{"formula": "Zr5MnAs3", "sg": "P63/mcm", "xc": "DFT (r2SCAN)", "heat of formation [eV per atom]": -0.82}
{"formula": "KNaGeO3", "sg": "Pna21", "xc": "DFT (r2SCAN)", "largest squared electromechanical coupling factor for thickness-shear vibration [%]": 13.0, "maximum clamped-film piezoelectric constant e31,f [C/m²]": 0.74, "maximum piezoelectric energy-harvesting figure of merit (FOM) [GPa]": 5.6}